Q: What does HSE06 give for Ga on the Zn site in ZnGa2GeN4 [I-42m]?
A: The transition level above valence band (+1/0) is 2.96 eV and the transition level below conduction band (+1/0) is 0.03 eV.

Q: What does r2SCAN+rVV10 give for C28H16Cu2FeN12 [P-1]?
A: The exfoliation energy is 22.2 meV/Å², the exfoliation energy is 19 meV/atom, the layer ionisation energy is 6.09 eV, the layer electron affinity is 4.52 eV and the layer thickness between outermost nuclei is 13.99 Å.

Task: estimate the r2SCAN+rVV10 result for AlMoO3(PO4) [P21/c].
Answer: volume 13.1 Å³ per atom

Task: estimate the LDA result for Cr2Ga2SeS5 [Cm] (FM ordering).
Answer: volume 18.6 Å³ per atom

Q: What does r2SCAN give for BaSr4Mg [P4/mmm]?
A: The net moment is 0.01 μB per atom.

Task: estimate the r2SCAN result for MgZrF6 [P4/mmm].
Answer: calculated smallest direct gap 0.753 eV

Task: estimate the HSE06 + SOC result for the Hg0.0625Zn0.75Cd0.1875S0.75Te0.25–Ge heterointerface on GaAs(110).
Answer: hole barrier from the first layer into the second -1.212 eV, calculated first layer's gap 1.871 eV and calculated second layer's gap 0.711 eV

Q: What does r2SCAN give for Ni2IrGa [P4/mmm]?
A: The states at the Fermi level per eV per atom of its element (Ni 3d) is 0.71, the states at the Fermi level per eV per atom of its element (Ir 5d) is 0.83, the states at the Fermi level per eV per atom of its element (Ga 4s) is 0.12 and the states at the Fermi level per eV per atom of its element (Ga 4p) is 0.13.

Q: What does r2SCAN give for Mg16Al12P [R3m]?
A: The states at the Fermi level per eV per atom of its element (Al 3p) is 0.33 and the states at the Fermi level per eV per atom of its element (P 3p) is 0.59.

Q: What does r2SCAN give for Ti2ReCo [Fm-3m]?
A: The bulk modulus is 200 GPa.

Q: What does r2SCAN+rVV10 give for AgSbTe3 [P63/mmc]?
A: The density is 6.89 g/cm³, the energy above competing phases is 212 meV/atom, the cohesive energy is 2.57 eV/atom and the states at Fermi level is 0.69 per eV per atom.

Q: What does r2SCAN+rVV10 with HSE06 band edges give for orthorhombic Cu2SnTe3(010) on tetragonal CuAlS2(110) (remark: this method failed a lab check: a barrier's change between two metals on one substrate)?
A: The electron barrier is 2.01 eV and the hole barrier is 1.13 eV.

Q: What does r2SCAN give for PtZn8 [I4/mmm]?
A: The mean Bader basin volume (Pt) is 20.3 Å³ and the mean Bader basin volume (Zn) is 13.2 Å³.

Task: estimate the r2SCAN+rVV10 result for Hg3Se2S [Cc].
Answer: net moment 0.00 μB per atom

Task: estimate the r2SCAN+U result for FeVMoO7 [P-1].
Answer: rms displacement at 298 K (Mo, a) 0.097 Å, rms displacement at 298 K (Mo, b) 0.104 Å, rms displacement at 298 K (Mo, c) 0.077 Å, rms displacement at 298 K (O, a) 0.131 Å, rms displacement at 298 K (O, b) 0.131 Å and rms displacement at 298 K (O, c) 0.124 Å

Task: estimate the r2SCAN + SOC result for RbFeS2 [Immm].
Answer: magnetic anisotropy constant 0.090 MJ/m³ and magnetic anisotropy energy 0.058 meV per magnetic atom

Task: estimate the r2SCAN+rVV10 result for Ba2AgP [R3m].
Answer: energy above hull 136 meV/atom, cohesive energy 3.54 eV/atom and density 4.57 g/cm³

Q: What does r2SCAN+rVV10 give for t-ZrO2(101) on a rhombohedral Sb2Te3(0001) substrate?
A: The work of separation is 0.381 J/m², the shortest distance across is 2.97 Å and the interface dipole is 0.250 eV.

Q: What does r2SCAN+rVV10 give for Al2TeSeCl2 [Cm]?
A: The energy of formation is -1.22 eV per atom.

Task: estimate the DD-RSH-CAM result for a S-site vacancy in MgZnSeS [R3m] (remark: further charges may be stable).
Answer: transition level above valence band (+2/0) 1.90 eV, transition level below conduction band (+2/0) 1.96 eV, transition level above valence band (0/-1) 3.76 eV and transition level below conduction band (0/-1) 0.10 eV

Q: What does r2SCAN give for Li2CuSb [F-43m]?
A: The energy of formation is -0.48 eV per atom.

Task: estimate the r2SCAN+U result for NaLi3NiTeO6 [C2].
Answer: energy above hull 31 meV/atom, density 4.61 g/cm³ and formation energy with spin-orbit coupling -1.807 eV/atom

Q: What does r2SCAN give for Zr9Al4O3 [P63/mmc]?
A: The elastic constant (C11) is 255 GPa, the elastic constant (C12) is 89.4 GPa, the elastic constant (C13) is 73.0 GPa, the elastic constant (C33) is 274 GPa and the elastic constant (C44) is 66.4 GPa.

Q: What does r2SCAN give for Cs2CaTa2O7 [I4/mmm]?
A: The energy above hull is 28 meV/atom, the cohesive energy is 6.19 eV/atom, the density is 6.73 g/cm³ and the formation energy with spin-orbit coupling is -2.919 eV/atom.

Task: estimate the r2SCAN result for Y2In2Al [C2/m].
Answer: shear modulus 38.3 GPa, Young's modulus 96.6 GPa, Poisson ratio 0.26, density 5.72 g/cm³, hydrostatic bulk modulus 67.0 GPa and universal anisotropy index 0.76

Task: estimate the r2SCAN+rVV10 with dielectric-dependent hybrid r2SCAN band edges result for chalcopyrite MgGeP2(100) covered by tetragonal Si3Ge(110) [diamond structure (100)], coincidence cell 2 (remark: not checked against measurements).
Answer: valence offset (film less substrate) 0.76 eV and conduction offset (film less substrate) -0.70 eV

Q: What does PBEsol give for TlLa2O2 [I4/mmm]?
A: The net moment is 0.00 μB per atom.

Q: What does r2SCAN+U give for CaMn(SeO4)2 [I-4m2]?
A: The net moment is 0.00 μB per atom.

Q: What does HSE06+BSE give for Rb2NaAlH6 [Fm-3m]?
A: The binding energy of the lowest direct exciton is 0.613 eV and the refractive index at 589 nm with excitons is 1.982.

Task: estimate the r2SCAN on a learned potential's paths result for Gd migration by the interstitial mechanism in Gd3Sc5O12 [Ia-3d] (charge: 3, path: the easiest).
Answer: migration barrier 1.84 eV

Task: estimate the PET-OMat-S (machine-learned potential) result for La2PdTe [R-3m].
Answer: energy of formation -1.13 eV per atom

Q: What does HSE06 give for MgMnMo2O8 [P2]?
A: The lattice constant a is 4.750 Å, the lattice constant b is 5.739 Å, the lattice constant c is 4.912 Å, the density is 4.950 g/cm³, the mean distance to the nearest neighbour is 1.852 Å and the β of the conventional cell is 90.38 °.